Simulation summary

## monoclinic GaTe in C2/m, Br on Te's site, site 4i at 0.04 0 0.33, in the growth that favours it most
r2SCAN+rVV10 with HSE06 band edges results
defect formation energy at the valence band maximum (q = +1): 0.16 eV
defect formation energy at the valence band maximum (q = 0): 1.38 eV
defect formation energy at the valence band maximum (q = -1): 2.23 eV

## Sr2FePtO6 in P2_1/c
r2SCAN+U results
zz component of the Sr electric-field-gradient tensor in its principal axis system: -3.26 ×10²¹ V/m²
Sr quadrupolar asymmetry parameter ηQ: 0.67
magnitude of the Sr quadrupole coupling constant: 24.0 MHz
maximum strontium nuclear quadrupole resonance (NQR) frequency: 3.86 MHz
zz component of the Fe electric-field-gradient tensor in its principal axis system: 0.20 ×10²¹ V/m²
Fe quadrupolar asymmetry parameter ηQ: 0.95